Computed values

Nb₂Mn₃Rh (P6₃/mmc) by r2SCAN => conventional cell volume 161.9 Å³, number of atoms in the cell 12